DFT results

Q: What does r2SCAN give for BaCrF6 [R-3m] (remark: doubtful: the run may have ended in a false, metastable or unconverged electronic or spin state)?
A: The lowest ω_opt(Γ) (< 0 if imaginary) is -639.1 1/cm.